Computed values

- hexagonal ScNi$_{3}$Ga$_{2}$ in P6$_{3}$/mmc: PBEsol volume of the unit cell (12 atoms) 158.5 Å³, volume per atom 13.21 Å³
- rhombohedral Ba$_{2}$SrV$_{2}$O$_{8}$ in R$\bar{3}$m: r²SCAN+D3(BJ) volume of the conventional unit cell (hexagonal axes, 39 atoms) 593.4 Å³
- ThFeC2 in Amm2: r²SCAN unit cell volume 107.0 Å³, number of atoms in the cell 8, volume per atom 13.38 Å³
- tetragonal ordered ZnTe$_{0.5}$S$_{0.5}$ in P$\bar{4}$m2: PET-OMAD-S+D3(BJ) (machine-learned potential) volume of the unit cell 90.40 Å³, number of atoms in the cell 4